Calculated properties

Compound  Symmetry  Functional  Remark  Result
L12 AgPd3  -  EAM (force field)  -  unit cell volume (4 atoms) 60.68 Å³
MnFeNi6  P4/mmm  SevenNet-0 (machine-learned potential)  -  unit cell volume (8 atoms) 89.11 Å³
NiVAs2  Pmn21  GGA-PBEsol  -  unit cell volume (8 atoms) 114.6 Å³
In3As2Sb  Cmc21  r2SCAN+D3(BJ)  -  unit cell volume 724.1 Å³; number of atoms in the cell 24; volume per atom 30.17 Å³
Al2LaPt5  No. 139  PET-OMat-S (machine-learned potential)  -  unit cell volume (16 atoms) 270.5 Å³
Co5Fe7Ni2  No. 10  MACE-MPA-0 (machine-learned potential)  -  unit cell volume 163.7 Å³; number of atoms in the cell 14
PuRu2Si2  No. 69  PET-OMat-S (machine-learned potential)  not the ground state  unit cell volume (Z = 4) 337.2 Å³
FeSi-type AlPt  -  MEAM (force field)  -  unit cell volume (Z = 4) 116.0 Å³; volume per atom 14.50 Å³
GeN4Si2  No. 11  GGA-PBEsol  -  unit cell volume 155.1 Å³; number of formula units Z 2; volume per atom 11.08 Å³
Al4AsBi3  No. 160  optPBE-vdW  -  unit cell volume (hexagonal axes) 741.4 Å³; number of atoms in the cell 24
α-LaS2  P21/c  GGA-PBEsol  -  unit cell volume 266.3 Å³; number of atoms in the cell 12
NpPaS6Sr2  No. 14  r2SCAN+rVV10  -  unit cell volume 529.8 Å³; number of formula units Z 2
C8MoNb4Si3  No. 156  r²SCAN  -  unit cell volume (Z = 1) 201.5 Å³
Mg6TiY  No. 123  r²SCAN  -  unit cell volume (8 atoms) 183.6 Å³
ScSbS4  P-1  r2SCAN+rVV10  -  unit cell volume (12 atoms) 289.3 Å³; volume per atom 24.11 Å³
AlNbZr  No. 139  r²SCAN  -  unit cell volume 233.4 Å³; number of atoms in the cell 12